Computed values

According to r2SCAN, Y2GeO5 (space group P21/c) (at 600 K) has a lattice thermal conductivity κ_L of an individual 100 nm crystallite along the a axis of 1.6 W/m-K, a lattice thermal conductivity along the b axis within a single 100 nm grain of 2.5 W/m-K and a lattice thermal conductivity along the c axis within a single 100 nm grain of 2.2 W/m-K.
According to r2SCAN+rVV10, Bi2Ca4Te (space group I-42d, no. 122) (at a temperature of 600 K) has a lattice thermal conductivity κ_L of an individual 100 nm crystallite along the a axis of 0.65 W/m-K, a lattice thermal conductivity along the b axis within a single 100 nm grain of 0.65 W/m-K and a lattice thermal conductivity along the c axis within a single 100 nm grain of 0.68 W/m-K.
At the r2SCAN+rVV10 level, LaKSiS4 (space group P21, no. 4) (at a temperature of 300 K) shows a lattice thermal conductivity κ_L of an individual 100 nm crystallite along the a axis of 0.64 W/m-K, a lattice thermal conductivity along the b axis within a single 100 nm grain of 0.90 W/m-K and a lattice thermal conductivity along the c axis within a single 100 nm grain of 0.47 W/m-K.
At the r2SCAN level, CaFeAsF (space group P4/nmm) (at 300 K) shows a lattice thermal conductivity κ_L of an individual 100 nm crystallite along the a axis of 6.4 W/m-K, a lattice thermal conductivity along the b axis within a single 100 nm grain of 6.4 W/m-K and a lattice thermal conductivity along the c axis within a single 100 nm grain of 2.2 W/m-K.
According to r2SCAN+rVV10, americium diiodide (space group P21/c, no. 14) (at a temperature of 300 K) has a lattice thermal conductivity κ_L of an individual 100 nm crystallite along the a axis of 0.40 W/m-K, a lattice thermal conductivity along the b axis within a single 100 nm grain of 0.65 W/m-K and a lattice thermal conductivity along the c axis within a single 100 nm grain of 0.50 W/m-K.
At the r2SCAN level, Ti2Ba3O7 (space group Fmm2, no. 42) (at a temperature of 300 K) shows a lattice thermal conductivity κ_L of an individual 100 nm crystallite along the a axis of 3.6 W/m-K, a lattice thermal conductivity along the b axis within a single 100 nm grain of 1.6 W/m-K and a lattice thermal conductivity along the c axis within a single 100 nm grain of 3.3 W/m-K.